First-principles data

SnPTe3 (P-1) by PBEsol → volume of the conventional unit cell 584.0 Å³, number of formula units Z 4
Ta2PdGa3 (P63/mmc) by r2SCAN → unit-cell volume (Z = 2) 183.0 Å³
Re2P (Pnma) by PBE+D3 → unit cell volume (12 atoms) 162.1 Å³
V4InAlC2 (P-6m2) by PET-OMAD-S (machine-learned potential) → conventional cell volume (8 atoms) 98.61 Å³, volume per atom 12.33 Å³
Y2C (P-3m1) by r2SCAN → cell volume V 70.41 Å³, number of formula units Z 1
BaAu2Ga2 (I4/mmm) by PET-OMat-S (machine-learned potential) → cell volume 239.8 Å³, number of formula units Z 2
Li2V3InO8 (C2/m) by PBE+U → conventional cell volume 323.4 Å³, number of atoms in the cell 28
ZrNi3 (Fmmm) by r2SCAN+rVV10 → conventional cell volume 204.1 Å³, number of formula units Z 4
SbCrO3 (R3c) by CHGNet 0.3.0 (machine-learned potential) → cell volume V (hexagonal axes) 383.5 Å³, number of atoms in the cell 30, volume per atom 12.78 Å³
Ba2SrCdFe2O6 (C2/m) by vdW-DF-cx → conventional cell volume (24 atoms) 364.4 Å³
WMo2S3Se3 (Cm) by SevenNet-l3i5+D3(BJ) (machine-learned potential) → unit cell volume (Z = 2) 328.0 Å³, volume per atom 18.22 Å³
Mg3B2O6 (Pnnm) by MACE-MPA-0 (machine-learned potential) → unit cell volume 211.6 Å³, number of atoms in the cell 22
RbMgAsBrCl5 (P1) by PET-OMat-S (machine-learned potential) → unit cell volume (Z = 1) 285.9 Å³, volume per atom 31.77 Å³
Ag2La2ON3 (Pm) by PBEsol → unit-cell volume (Z = 1) 115.6 Å³, volume per atom 14.45 Å³
Sr2HfTiO6 (I4/m) by PBEsol → unit cell volume 252.1 Å³, number of atoms in the cell 20
Ge2Si (Cmcm) by PBEsol → volume of the unit cell (Z = 8) 539.1 Å³, volume per atom 22.46 Å³
ordered Cd0.2Zn0.8Se (I-4m2) by PBE+D3(BJ) → unit cell volume 486.3 Å³, number of atoms in the cell 20
Cu4GeS4 (P21/c) by HSE06 → cell volume (72 atoms) 1304 Å³
half-Heusler HfNiSn (F-43m) by r2SCAN → unit cell volume (12 atoms) 223.7 Å³, volume per atom 18.64 Å³
BaCuGe3 (I4mm) by vdW-DF2 → unit cell volume 246.8 Å³, number of formula units Z 2, volume per atom 24.68 Å³
NiCuAl2 (R3m) by HSE06 → volume of the conventional unit cell (hexagonal axes) 155.1 Å³, number of atoms in the cell 12
RuNi5 (Amm2) by MACE-MPA-0 (machine-learned potential) → unit-cell volume 137.8 Å³, number of formula units Z 2
BaAu2 (P6/mmm) by optB86b-vdW → unit-cell volume 83.04 Å³, number of formula units Z 1, volume per atom 27.68 Å³
Ag2PdSn (Pm) by PBE → conventional cell volume (8 atoms) 148.3 Å³, volume per atom 18.54 Å³